DFT results

[r2SCAN] MgPt6Ge [P4/mmm, No. 123]: cell volume V = 121.0 Å³, number of atoms in the cell = 8
[HSE06] CaGeP2 [I-42d, No. 122]: conventional cell volume (Z = 4) = 369.1 Å³
[HSEsol] KTlBiF6 [Pmmm]: volume of the conventional unit cell (Z = 2) = 287.8 Å³
[r²SCAN+U] Fe7Ge4O16 [P2/m]: unit cell volume (27 atoms) = 292.9 Å³
[TM] BeCdSiO4 [I-4]: conventional cell volume = 158.0 Å³, number of formula units Z = 2
[PET-OMat-S (machine-learned potential)] Pb2Cu2Cr2TeS5 [Pm, No. 6]: unit-cell volume = 249.3 Å³, number of formula units Z = 1
[MACE-MPA-0 (machine-learned potential)] Ta5Rh [C2/m]: cell volume V = 209.5 Å³, number of atoms in the cell = 12, volume per atom = 17.46 Å³
[PBEsol] In5N2P3 [Imm2, No. 44]: unit cell volume = 417.0 Å³, number of atoms in the cell = 20
[PBEsol] NaKAuAs [Ama2, No. 40]: unit cell volume (Z = 4) = 412.9 Å³
[MACE-MPA-0 (machine-learned potential)] γ-CsPbI3 [Pnma]: unit-cell volume = 973.1 Å³, number of formula units Z = 4
[HISS+SOC] YPd2As2 [P-3m1, No. 164]: unit cell volume = 96.86 Å³, number of atoms in the cell = 5
[PBE] LiGaC [P63/mmc]: unit cell volume = 75.52 Å³, number of formula units Z = 2
[SCAN+rVV10] Y2Au2SiGe [Cm, No. 8]: unit-cell volume (24 atoms) = 487.1 Å³
[PBEsol] TaWRu6 [P4/mmm, No. 123]: unit cell volume = 113.0 Å³, number of atoms in the cell = 8
[PBEsol] Cs2AgVS4 [Fddd, No. 70]: unit-cell volume (64 atoms) = 1912 Å³
[MACE-MPA-0 (machine-learned potential)] BaIrPtO6 [P312]: cell volume = 143.5 Å³, number of atoms in the cell = 9, volume per atom = 15.94 Å³
[SevenNet-0 (machine-learned potential)] GeSi3 [R3m]: unit-cell volume (hexagonal axes, 12 atoms) = 253.5 Å³
[r2SCAN] ZnSnN2 (zinc tin nitride) [Pmc21, No. 26]: cell volume = 107.9 Å³, number of atoms in the cell = 8
[MACE-MPA-0 (machine-learned potential)] Sc3AlIn2N6 [C2/m]: volume of the unit cell (Z = 2) = 276.8 Å³
[MS-B86bl] CoIr3 [Pm-3m, No. 221]: unit cell volume (4 atoms) = 52.39 Å³
[MACE-MPA-0+D3(BJ) (machine-learned potential)] MgZn2O3 [Imm2, No. 44]: conventional cell volume (12 atoms) = 144.4 Å³
[r2SCAN] Cd2SiO4 [Fddd]: unit-cell volume (Z = 8) = 700.6 Å³
[WC] Fe2In3 [P-3m1]: volume of the conventional unit cell = 93.30 Å³, number of atoms in the cell = 5
[r2SCAN] Ta2Be3Ge [P63/mmc, No. 194]: unit cell volume (Z = 2) = 146.6 Å³